Computed values

formula	space group	case	functional	PBEsol harmonic phonon heat capacity CV at 298 K [J/(mol K)]
TbB₂C₂	P4/mbm, No. 127	element: Tb	PBEsol, harmonic, at constant volume	71.0
Na3BaSrN	P3m1	-	PBEsol, harmonic, at constant volume	144.6
BaIn₂Ga₂	I4/mmm, No. 139	-	PBEsol, harmonic, at constant volume	121.5
LaNiGe	P63/mmc	-	PBEsol, harmonic, at constant volume	72.0